Calculated properties

When TlHPbF$_6$ [P1, triclinic] is calculated with TM, the calculated bandgap energy is 1.4 eV. We ran PET-OMat-S+D3(BJ) (machine-learned potential) on CsCaSb [P4/nmm, tetragonal] and found that its bulk elastic modulus is 19 GPa. When Al$_2$V$_4$O$_{13}$ [C2/m, monoclinic] is calculated with r2SCAN+U, the formation energy from the elements is -2.6 eV atom⁻¹. We ran r2SCAN on MoPt2-type VPt$_2$ and found that its rigidity modulus is 119 GPa and its modulus of elasticity is 306 GPa. We ran r2SCAN on ZrFe$_4$B [P6/mmm, hexagonal] and found that its CIELAB lightness L* is 80, its colour parameter a* is 1, its yellowness (b*) is 3 and its CIELAB chroma C* is 3. We ran r2SCAN on BaNi$_2$Bi$_2$ [C2/m, monoclinic] and found that its g(E$_F$) is 0.73 per eV per atom. We ran r2SCAN on FeRu$_4$Ga$_3$ [I4/mmm, tetragonal] and found that its logarithmic volume derivative of the magnetic moment is 1.05 and its bulk modulus −V(∂P/∂V) is 230 GPa. We ran r2SCAN on the Si 2p core level of MgZnSi$_2$P$_4$ [I$\bar{4}$, tetragonal] (reference: silicon, in space group 227) and found that its binding energy with respect to the top of the valence band is 99.68 eV, its core-level shift is 0.89 eV, its initial-state core-level shift is 0.67 eV and its core-level shift due to final-state effects is 0.22 eV. We ran r2SCAN+rVV10 on Tl$_4$YAc$_3$Te$_8$ [R$\bar{3}$m, rhombohedral] and found that its formation energy from the elements is -1.3 eV atom⁻¹. We ran r2SCAN with HSE06 band edges on F on O's site in RbHSO4 [Pc] (site 2a at 0.84 0.49 0.94) and found that its (−/0) CTL above the VBM is 3.94 eV and its (−/0) CTL below the CBM is 3.43 eV. When cobalt metaphosphate [C2/c, monoclinic] (300 K) is calculated with r2SCAN+U, the frequency at 50% cumulative lattice thermal conductivity is 57 1/cm. When Na$_2$AuAs [Cmcm, orthorhombic] is calculated with r2SCAN+rVV10, the ε$_{static}$ (point-charge screening) is 18.8.